Simulation summary

Mn3Al5 [I4/mmm], double counting: fixed, kelvin: 600
functional: PBEsol+DMFT at 600 K with a fixed double counting, paramagnetic
calculated paramagnetic-phase band gap from dynamical mean-field theory: 0.0 eV
largest dynamically screened local magnetic moment along a single axis in the paramagnetic phase (DMFT): 2.4 Bohr magnetons
maximum instantaneous local moment along a single axis (DMFT): 2.89 Bohr magnetons

ZrVSe4 [P2/m], double counting: fixed, kelvin: 600
functional: PBEsol+DMFT at 600 K with a fixed double counting, paramagnetic
calculated paramagnetic-phase band gap from dynamical mean-field theory: 0.0 eV
DMFT quasiparticle mass enhancement m*/m_b: 2.0
DMFT Sommerfeld coefficient C_el/T per formula unit: 27.8 mJ/(mol K²)
largest dynamically screened local magnetic moment along a single axis in the paramagnetic phase (DMFT): 1.1 Bohr magnetons
maximum instantaneous local moment along a single axis (DMFT): 2.04 Bohr magnetons

KRhO3 [Pm-3m], double counting: following, kelvin: 600
functional: PBEsol+DMFT at 600 K, paramagnetic
calculated paramagnetic-phase band gap from dynamical mean-field theory: 0.0 eV
DMFT quasiparticle mass enhancement m*/m_b: 1.4
DMFT Sommerfeld coefficient C_el/T per formula unit: 29.7 mJ/(mol K²)
largest dynamically screened local magnetic moment along a single axis in the paramagnetic phase (DMFT): 0.6 Bohr magnetons
maximum instantaneous local moment along a single axis (DMFT): 1.58 Bohr magnetons

La3Co4Ge4 [I4/mmm], double counting: fixed, kelvin: 600
functional: PBEsol+DMFT at 600 K with a fixed double counting, paramagnetic
calculated paramagnetic-phase band gap from dynamical mean-field theory: 0.0 eV
DMFT quasiparticle mass enhancement m*/m_b: 1.8
DMFT Sommerfeld coefficient C_el/T per formula unit: 68.2 mJ/(mol K²)
largest dynamically screened local magnetic moment along a single axis in the paramagnetic phase (DMFT): 0.5 Bohr magnetons
maximum instantaneous local moment along a single axis (DMFT): 1.49 Bohr magnetons

Ba3MnTc2O9 [R-3m], double counting: following, kelvin: 600
functional: PBEsol+DMFT at 600 K, paramagnetic
calculated paramagnetic-phase band gap from dynamical mean-field theory: 0.5 eV
largest dynamically screened local magnetic moment along a single axis in the paramagnetic phase (DMFT): 2.8 Bohr magnetons
maximum instantaneous local moment along a single axis (DMFT): 3.05 Bohr magnetons

Sr3CrRuO7 [I4mm], double counting: following, kelvin: 600
functional: PBEsol+DMFT at 600 K with no U on the anions, paramagnetic
calculated paramagnetic-phase band gap from dynamical mean-field theory: 0.0 eV
largest dynamically screened local magnetic moment along a single axis in the paramagnetic phase (DMFT): 2.6 Bohr magnetons
maximum instantaneous local moment along a single axis (DMFT): 2.84 Bohr magnetons

pentlandite-type Co8PdS8
functional: PBEsol+DMFT at 600 K with a fixed double counting, paramagnetic
calculated paramagnetic-phase band gap from dynamical mean-field theory: 0.0 eV
DMFT quasiparticle mass enhancement m*/m_b: 1.4
DMFT Sommerfeld coefficient C_el/T per formula unit: 19.2 mJ/(mol K²)
maximum instantaneous local moment along a single axis (DMFT): 1.47 Bohr magnetons
largest dynamically screened local magnetic moment along a single axis in the paramagnetic phase (DMFT): 0.1 Bohr magnetons

MnGe(BO3)2 [R-3], double counting: following, kelvin: 600
functional: PBEsol+DMFT at 600 K with no U on the anions, paramagnetic
calculated paramagnetic-phase band gap from dynamical mean-field theory: 3.4 eV
largest dynamically screened local magnetic moment along a single axis in the paramagnetic phase (DMFT): 4.8 Bohr magnetons
maximum instantaneous local moment along a single axis (DMFT): 4.86 Bohr magnetons

MnNiAs [F-43m], double counting: fixed, kelvin: 600
functional: PBEsol+DMFT at 600 K with a fixed double counting, paramagnetic
calculated paramagnetic-phase band gap from dynamical mean-field theory: 0.0 eV
largest dynamically screened local magnetic moment along a single axis in the paramagnetic phase (DMFT): 3.7 Bohr magnetons
maximum instantaneous local moment along a single axis (DMFT): 3.83 Bohr magnetons

L12 TiPt3, double counting: fixed, kelvin: 600
functional: PBEsol+DMFT at 600 K with a fixed double counting, paramagnetic
calculated paramagnetic-phase band gap from dynamical mean-field theory: 0.0 eV
DMFT quasiparticle mass enhancement m*/m_b: 1.1
DMFT Sommerfeld coefficient C_el/T per formula unit: 3.0 mJ/(mol K²)
largest dynamically screened local magnetic moment along a single axis in the paramagnetic phase (DMFT): 0.1 Bohr magnetons
maximum instantaneous local moment along a single axis (DMFT): 1.56 Bohr magnetons